First-principles data

When zinc-blende InP in F-43m (+1.8% shear strain between [001] and [110]) is calculated with r2SCAN+D3(BJ), the energy relative to the unstrained structure is 1.201 meV per atom and the shear stress τ is 0.841 GPa.
When N on O's site in Ba3(BO3)As in P63/mmc is calculated with r2SCAN with HSE06 band edges (remark: further charges may be stable), the unpaired-electron count n$_{unp}$ at a net charge of 0 is 1 and the unpaired-electron count n$_{unp}$ at a net charge of -1 is 0.00.
When C$_{14}$H$_{16}$N$_{10}$O$_8$S$_2$ in P$\bar{1}$ is calculated with hybrid DFT (HSE06), the computed minimum direct band gap is 3.27 eV and the computed band gap with SOC is 3.12 eV.
We ran r2SCAN+rVV10 on Y$_4$IrTe$_2$S in P2/m (remark: metallic, and in good metals electrons carry most of the heat) and found that its Pugh's ductility index (B/G) is 1.90, its longitudinal sound velocity v$_L$ is 4.28 km/s, its transverse speed of sound is 2.38 km/s, its mean sound velocity v$_m$ is 2.65 km/s, its T$_{Debye}$ is 266 K and its minimum lattice thermal conductivity κ$_{min}$ is 0.57 W m⁻¹ K⁻¹.
When Mn$_2$FeNi in I$\bar{4}$m2 is calculated with DFT (r2SCAN), the V/N is 12 A^3/atom.
We ran r2SCAN+U+rVV10 on Rb2HgFeBr6 in C2/m, No. 12 and found that its ΔE$_{hull}$ is 35 meV per atom, its volumetric mass density is 4.87 g/cm3 and its heat of formation with spin-orbit effects included is -1.203 eV atom⁻¹.
When Zr$_5$Sn$_3$B in P6$_3$/mcm is calculated with DFT (r2SCAN), the average on-site harmonic force constant for zirconium is 158 N/m, the average on-site harmonic force constant for tin is 141 N/m and the average on-site harmonic force constant for boron is 142 N/m.
When CaAgF$_4$ in I4/mcm is calculated with DFT (r2SCAN), the G-modulus is 35.2 GPa, the Young's modulus E is 92.2 GPa, the Poisson ratio (ν) is 0.31, the volumetric mass density is 4.54 g/cm3, the hydrostatic bulk modulus is 80.4 GPa and the universal elastic anisotropy index is 0.06.